DFT results

| formula | space group | theory | result |
|---|---|---|---|
| Cu2TaO4 | Cc | r²SCAN | unit cell volume (Z = 16) 1344 Å³ |
| Ca₂C₃ | Pnnm | PBEsol | unit cell volume (10 atoms) 166.2 Å³; volume per atom 16.62 Å³ |
| IrCuSi₂ | C2/c | r²SCAN | unit cell volume (64 atoms) 907.5 Å³ |
| HfSi₅N₈ | I4̄ | PET-MAD-S 1.6 (machine-learned potential) | unit cell volume (28 atoms) 292.6 Å³ |